{"formula": "In2Te2S", "sg": "C2/m, monoclinic", "xc": "r²SCAN+rVV10", "in-plane electron mass [m_e]": 0.28, "conduction-band density-of-states effective mass [m_e]": 0.67, "N_C (300 K) [cm⁻³]": 1.4e+19, "energy separation to the next conduction band [eV]": 0.23, "m_h* [m_e]": 0.77, "in-plane hole effective mass [m_e]": 0.57}
{"formula": "LuBr2Cl", "sg": "C2", "xc": "r²SCAN+rVV10", "in-plane electron mass [m_e]": 0.89, "conduction-band density-of-states effective mass [m_e]": 1.1, "N_C (300 K) [cm⁻³]": 2.8e+19, "energy separation to the next conduction band [eV]": 0.35, "m_h* [m_e]": 1.7, "in-plane hole effective mass [m_e]": 3.5}
{"formula": "PdZrSe2", "sg": "P21/c, monoclinic", "xc": "r²SCAN+rVV10", "in-plane electron mass [m_e]": 0.80, "conduction-band density-of-states effective mass [m_e]": 1.7, "N_C (300 K) [cm⁻³]": 5.6e+19, "energy separation to the next conduction band [eV]": 0.35, "m_h* [m_e]": 0.67, "in-plane hole effective mass [m_e]": 0.64}
{"formula": "tellurium dioxide (TeO2)", "sg": "P-1, triclinic", "xc": "r2SCAN", "in-plane electron mass [m_e]": 0.78, "conduction-band density-of-states effective mass [m_e]": 1.9, "N_C (300 K) [cm⁻³]": 6.4e+19, "energy separation to the next conduction band [eV]": 0.11, "m_h* [m_e]": 3.3, "in-plane hole effective mass [m_e]": 2.7}